r²SCAN+rVV10 run on NpSbSe4 in C2/m, monoclinic finished: DOS at EF with SOC = 0.48 per eV per atom
r2SCAN run on Sr4GeBi in C2/c, monoclinic finished: DOS at EF with SOC = 0.19 per eV per atom
r2SCAN run on ScHfSe3 in C2/m, monoclinic finished: DOS at EF with SOC = 0.36 per eV per atom
r2SCAN run on BaAu4Zn2 in I4/mmm, tetragonal finished: DOS at EF with SOC = 0.23 per eV per atom
r2SCAN run on Hf2Pd2Sn in P4/mbm finished: DOS at EF with SOC = 0.40 per eV per atom
r2SCAN run on Sc2Ir5SnSi2 in P4/mbm finished: DOS at EF with SOC = 0.26 per eV per atom
r2SCAN run on Ca3Au4Ga4 in Immm, orthorhombic finished: DOS at EF with SOC = 0.40 per eV per atom
r2SCAN run on Ta6Mo5Fe in Immm finished: DOS at EF with SOC = 0.57 per eV per atom